Computed values

Zn3Se2S (space group I-4m2) was studied in PET-MAD-S 1.6 (machine-learned potential), where its isotropic shear modulus μ (Hill approximation) equals 31.51 GPa, its isotropic Young's modulus in the Voigt–Reuss–Hill (VRH) scheme equals 81.42 GPa, its Hill-averaged Poisson ratio equals 0.292, its aggregate compressional wave velocity V_P equals 4.661 km/s, its speed of sound (shear waves, polycrystal) equals 2.526 km/s and its Debye characteristic temperature from elastic data equals 301.1 K. Within MACE-MPA-0 (machine-learned potential), tetragonal AgLa3N3 (space group P4/mmm) is found to have an isotropic shear modulus μ (Hill approximation) of 47.41 GPa, an isotropic Young's modulus in the Voigt–Reuss–Hill (VRH) scheme of 122.0 GPa, an elastic constant C11 of 158.9 GPa, an elastic constant C12 of 55.25 GPa, an elastic constant C13 of 60.45 GPa and an elastic constant C33 of 189.3 GPa. Within PBEsol, monoclinic ThBaRb2Se4 (space group P2/m) is found to have an isotropic shear modulus μ (Hill approximation) of 17.35 GPa, an isotropic Young's modulus in the Voigt–Reuss–Hill (VRH) scheme of 43.84 GPa, a Hill-averaged Poisson ratio of 0.264, an aggregate compressional wave velocity V_P of 3.242 km/s and a speed of sound (shear waves, polycrystal) of 1.836 km/s. Within PBEsol, monoclinic Zn3Cd3S2Te4 (space group Cm) is found to have an isotropic shear modulus μ (Hill approximation) of 18.43 GPa, an isotropic Young's modulus in the Voigt–Reuss–Hill (VRH) scheme of 49.20 GPa, a Hill-averaged Poisson ratio of 0.335, an aggregate compressional wave velocity V_P of 3.662 km/s, a speed of sound (shear waves, polycrystal) of 1.825 km/s and a Debye characteristic temperature from elastic data of 201.5 K. Within PET-OMAD-S (machine-learned potential), trigonal Mo2V3Nb4 (space group P-3m1) is found to have an isotropic shear modulus μ (Hill approximation) of 36.97 GPa, an isotropic Young's modulus in the Voigt–Reuss–Hill (VRH) scheme of 103.6 GPa, an elastic constant C11 of 218.7 GPa, an elastic constant C12 of 147.7 GPa, an elastic constant C13 of 154.0 GPa and an elastic constant C33 of 214.8 GPa. Within PET-OMat-S (machine-learned potential), tetragonal CoCu7 (space group I4/mmm) is found to have an isotropic shear modulus μ (Hill approximation) of 53.03 GPa, an isotropic Young's modulus in the Voigt–Reuss–Hill (VRH) scheme of 142.0 GPa, an ω_max(Γ) of the simulation cell of 260.1 cm⁻¹, a Hill-averaged Poisson ratio of 0.339, an aggregate compressional wave velocity V_P of 4.929 km/s and a speed of sound (shear waves, polycrystal) of 2.432 km/s. hexagonal NiRh3Mo2 (space group P-6m2) was studied in r2SCAN (remark: doubtful), where its isotropic shear modulus μ (Hill approximation) equals 103.2 GPa, its isotropic Young's modulus in the Voigt–Reuss–Hill (VRH) scheme equals 272.4 GPa, its elastic constant C11 equals 390.1 GPa, its elastic constant C12 equals 213.5 GPa, its elastic constant C13 equals 155.6 GPa and its elastic constant C33 equals 449.3 GPa. tetragonal Rh2FeSc3 (space group P4/mmm) was studied in PET-OMat-S (machine-learned potential), where its isotropic shear modulus μ (Hill approximation) equals 55.56 GPa, its isotropic Young's modulus in the Voigt–Reuss–Hill (VRH) scheme equals 145.1 GPa, its elastic constant C11 equals 221.8 GPa, its elastic constant C12 equals 72.69 GPa, its elastic constant C13 equals 76.29 GPa and its elastic constant C33 equals 224.4 GPa. Within MACE-MPA-0+D3(BJ) (machine-learned potential), Sb2OSSe (space group C2/m) is found to have an isotropic shear modulus μ (Hill approximation) of 15.80 GPa, an isotropic Young's modulus in the Voigt–Reuss–Hill (VRH) scheme of 40.48 GPa and a Hill-averaged Poisson ratio of 0.281. orthorhombic Zn2Ag3Ca (space group Cmmm) was studied in PET-OMAD-S (machine-learned potential), where its isotropic shear modulus μ (Hill approximation) equals 32.43 GPa, its isotropic Young's modulus in the Voigt–Reuss–Hill (VRH) scheme equals 85.48 GPa, its Hill-averaged Poisson ratio equals 0.318, its aggregate compressional wave velocity V_P equals 4.050 km/s, its speed of sound (shear waves, polycrystal) equals 2.092 km/s and its Debye characteristic temperature from elastic data equals 263.8 K. Within SevenNet-0 (machine-learned potential), orthorhombic In3AuSr4 (space group Pmm2) is found to have an isotropic shear modulus μ (Hill approximation) of 9.74 GPa, an isotropic Young's modulus in the Voigt–Reuss–Hill (VRH) scheme of 26.34 GPa, a Hill-averaged Poisson ratio of 0.352, an aggregate compressional wave velocity V_P of 2.839 km/s, a speed of sound (shear waves, polycrystal) of 1.356 km/s and a Debye characteristic temperature from elastic data of 138.8 K. Ru3PtAl4 (space group Pmmm) was studied in PET-OMat-S (machine-learned potential), where its isotropic shear modulus μ (Hill approximation) equals 101.7 GPa, its isotropic Young's modulus in the Voigt–Reuss–Hill (VRH) scheme equals 259.6 GPa, its Hill-averaged Poisson ratio equals 0.277, its aggregate compressional wave velocity V_P equals 5.993 km/s, its speed of sound (shear waves, polycrystal) equals 3.330 km/s and its Debye characteristic temperature from elastic data equals 461.2 K. Within PET-OMAD-S (machine-learned potential), Ca2NF (space group R-3m) is found to have an isotropic shear modulus μ (Hill approximation) of 51.81 GPa, an isotropic Young's modulus in the Voigt–Reuss–Hill (VRH) scheme of 123.5 GPa, an elastic constant C11 of 156.3 GPa, an elastic constant C12 of 33.45 GPa, an elastic constant C13 of 24.97 GPa and an elastic constant C33 of 126.8 GPa. Within r2SCAN, rhombohedral Bi2AuK5 (space group R-3m) is found to have an isotropic shear modulus μ (Hill approximation) of 5.28 GPa, an isotropic Young's modulus in the Voigt–Reuss–Hill (VRH) scheme of 14.30 GPa, an elastic constant C11 of 30.83 GPa, an elastic constant C12 of 13.35 GPa and an elastic constant C13 of 4.35 GPa. Within SevenNet-0 (machine-learned potential), rhombohedral In2YNaCl6 (space group R3) is found to have an isotropic shear modulus μ (Hill approximation) of 5.96 GPa, an isotropic Young's modulus in the Voigt–Reuss–Hill (VRH) scheme of 16.03 GPa, an elastic constant C11 of 28.86 GPa, an elastic constant C12 of 18.00 GPa, an elastic constant C13 of 12.93 GPa and an elastic constant C33 of 17.98 GPa. Within PET-OMat-S (machine-learned potential), SrPdSb (space group P63/mmc) is found to have an isotropic shear modulus μ (Hill approximation) of 17.73 GPa, an isotropic Young's modulus in the Voigt–Reuss–Hill (VRH) scheme of 47.95 GPa, an elastic constant C11 of 105.2 GPa, an elastic constant C12 of 76.10 GPa, an elastic constant C13 of 34.80 GPa and an elastic constant C33 of 50.31 GPa.